Simulation summary

Task: estimate the r2SCAN shifted to the HSE06 gap result for Ba3Sc2(PO4)4 (#14).
Answer: zero-frequency electronic refractive index 1.69, ion-clamped dielectric constant 2.86, real refractive index (589 nm) 1.71, birefringence in the long-wavelength limit 0.020, optical birefringence at 589 nm 0.021 and νd 62

Task: estimate the Stillinger-Weber (force field) result for 2H-ZnSe (uniaxially strained by -0.5% along [11-20]).
Answer: strain energy per atom 0.132 meV per atom and σ (uniaxial, tension positive) -0.316 GPa

When InAs (zinc blende, F-43m) is measured, the surface electron affinity is 5.06 eV (single crystal).
Q: What does r2SCAN give for InAs(001) (#136) (d_slab = 6.5 Å)?
A: The surface electron affinity χ is 4.59 eV.

Q: What does PBEsol give for Ga2AlBP4 (#160)?
A: The minimum optical phonon frequency ω_min at the Γ point (imaginary modes negative) is 68.12 cm^-1.